formula, space group, theory, cell volume (32 atoms) [Å³], volume per atom [Å³]
Cu₂ZnTiTe₄, Aem2, GGA-PBEsol, 853.3, 26.67